r2SCAN predicts that SrRh2As2 (P21/c) has a field gradient Vzz (Sr) of -4.60 ×10²¹ V/m², a field gradient's asymmetry (Sr) of 0.43, a quadrupole coupling size (Sr) of 33.9 MHz and a highest NQR line (Sr) of 5.57 MHz.
r2SCAN+rVV10 predicts that monoclinic sodium strontium plutonium telluride (NaSrPu2Te4) (#10) has a formation energy of -1.56 eV/atom.
EAM (force field) gives orthorhombic NiAgCu6 intermetallic (#25) (+1% (010) biaxial strain) a volume of 12.8 Å³/atom.
DD-RSH-CAM gives O vacancy in Lu4Hf3O12 (P-1) (site 2i at 0.17 0.43 0.57) a transition level above valence band (+2/+1) of 4.75 eV, a transition level below conduction band (+2/+1) of 2.68 eV, a transition level above valence band (+1/0) of 5.06 eV and a transition level below conduction band (+1/0) of 2.38 eV.
r2SCAN predicts that tetragonal cesium copper fluoride (Cs3CuF7) (#127) has a resistivity times mean free path along worst axis of 880 ×10⁻¹⁶ Ω m² and a spin polarisation of current of -97 %.
r2SCAN+U predicts that Fe2SiO4 (Pnma) (at 600 K) has a median speed (heat carriers along the worst direction) of 2.2 km/s and a median lifetime (heat carriers along the worst direction) of 2.2 ps.
r2SCAN predicts that orthorhombic Y5In2Ga2 intermetallic (#64) has a resistivity times mean free path along worst axis of 42.7 ×10⁻¹⁶ Ω m².
PBEsol gives tetragonal NdTaSbO (#129) a density of 9.873 g/cm³, a mean distance to the nearest neighbour of 2.569 Å, a lattice constant a of 4.005 Å, a lattice constant c of 9.708 Å and a mean distance from the Nd site to its 4 nearest neighbours of 2.303 Å.
r2SCAN+rVV10 gives hexagonal Ti3Ir2NiZn3 intermetallic (#189) (in the unit cell of Ti3Ir2NiAl3) (remark: doubtful: the average over energy may be far from the value at the Fermi level itself, and can even change the other way) a density of states within about 0.2 eV of the Fermi level of 0.690 states/eV per atom.
r2SCAN + SOC predicts that holes in Ba3Y2WO9 (P-3m1) has a Seebeck coefficient at 300 K (doping 1e+18 per cm³) of 636 μV/K, a Seebeck coefficient at 300 K (doping 1e+19 per cm³) of 440 μV/K, a Seebeck coefficient at 300 K (doping 1e+20 per cm³) of 261 μV/K and a Seebeck coefficient at 300 K (doping 1e+21 per cm³) of 147 μV/K.
r2SCAN gives orthorhombic lanthanum gold silicide (La2Au3Si) (#69) an electrons per atom (filled shells, Si 3p) of 3.2 and a band centre from the Fermi level (filled shells, Si 3p) of -2.53 eV.
r2SCAN gives pyrite-type ZnSe2 (#205) a shear modulus of 30.3 GPa, a Young's modulus of 78.9 GPa, a Poisson ratio of 0.30, a density of 5.91 g/cm³, a hydrostatic bulk modulus of 66.5 GPa and a universal anisotropy index of 1.0.
r2SCAN with HSE06 band edges gives the Ge(Si) defect in tetragonal ordered CdGe0.5Si0.5P2 (#82) (at the allowed chemical potentials that minimize its formation energy) a formation energy with Fermi level at valence band top (charge +2) of 1.02 eV, a formation energy with Fermi level at valence band top (charge +1) of 0.42 eV, a formation energy with Fermi level at valence band top (charge 0) of 0.04 eV and a formation energy with Fermi level at valence band top (charge -2) of 5.06 eV.
HISS predicts that the neutral Al(Mo) defect (next to 9 Al and 3 Pt) in rhombohedral Mo2PtAl9 intermetallic (#146) (48-atom supercell) (remark: doubtful: the average over energy may be far from the value at the Fermi level itself, and can even change the other way) has a density of states within about 0.4 eV of the Fermi level of 0.244 states/eV per atom.
r2SCAN gives Hf (Fmm2) a plasma frequency of 4.03 eV, a rms Fermi velocity of 3.37 ×10⁵ m/s, a resistivity times mean free path of 11.2 ×10⁻¹⁶ Ω m², a lowest plasma frequency of 3.51 eV, a highest plasma frequency of 4.69 eV and a resistivity times mean free path along best axis of 8.59 ×10⁻¹⁶ Ω m².
HSE06 gives BaLi4P2 (R-3m) a calculated band gap of 1.36 eV.
r2SCAN + SOC predicts that electrons in double perovskite Ba2YBiO6 (Fm-3m) has a Seebeck coefficient at 600 K (doping 1e+18 per cm³) of -610 μV/K, a Seebeck coefficient at 600 K (doping 1e+19 per cm³) of -412 μV/K, a Seebeck coefficient at 600 K (doping 1e+20 per cm³) of -222 μV/K and a Seebeck coefficient at 600 K (doping 1e+21 per cm³) of -75 μV/K.
r2SCAN+U predicts that triclinic AgCr(PO4)2 (#2) has a vibrational free energy (50 K) of 88 meV/atom, a vibrational free energy (100 K) of 87 meV/atom, a vibrational free energy (200 K) of 79 meV/atom, a vibrational free energy (298 K) of 65 meV/atom, a vibrational free energy (600 K) of -9 meV/atom and a vibrational free energy (1000 K) of -160 meV/atom.
r2SCAN predicts that the (001) surface of CaSn2O5 (P-1) (ending in O over O and Ca, from the bulk band edges) has a surface electron affinity of 4.74 eV.
HSE06 predicts that the (F(i)–Ca(Zr)) defect complex in monoclinic ZrO2 (#14) (remark: Ca_Zr–F_i can rearrange into a lower defect; shallow levels aren't counted) has a lowest stable charge of -3 e.
r2SCAN predicts that tetragonal calcium nickel silver germanide (CaNiAgGe) (#129) has a resistivity times mean free path along worst axis of 20.3 ×10⁻¹⁶ Ω m².
r2SCAN predicts that the (13-41) surface of CsPb30Se30Br (R-3) has a surface energy of 0.25 J/m2.
r2SCAN gives tetragonal Hf4Ru5Li intermetallic (#123) a density of 12.69 g/cm³, a mean distance to the nearest neighbour of 2.722 Å, a lattice constant a of 3.215 Å, a lattice constant c of 15.52 Å and a mean distance from the Li site to its 14 nearest neighbours of 2.850 Å.
r2SCAN gives YCuSnSeS2 (Cmcm) a quadrupole coupling size (S) of 4.03 MHz and a highest NQR line (S) of 2.03 MHz.